Simulation summary

crystal & space group & functional & plasma frequency [eV] & rms Fermi velocity [×10⁵ m/s] & resistivity times mean free path [×10⁻¹⁶ Ω m²] & lowest plasma frequency [eV] & highest plasma frequency [eV] & resistivity times mean free path along best axis [×10⁻¹⁶ Ω m²] \\
\hline
tetragonal TiPt3Zn2 & P4/mmm & r2SCAN meta-GGA & 4.55 & 5.60 & 14.9 & 4.46 & 4.73 & 14.5 \\
tetragonal Sr2Pd4P3 & I-4m2 & r2SCAN meta-GGA & 3.27 & 4.78 & 22.8 & 1.94 & 3.76 & 17.3 \\
VNiRhPt & I-4m2 & r2SCAN meta-GGA & 3.89 & 3.05 & 11.2 & 3.85 & 3.90 & 10.5 \\
orthorhombic BaCu2Ga2Al & Cmcm & r2SCAN meta-GGA & 3.08 & 5.53 & 30.2 & 2.14 & 3.51 & 23.7 \\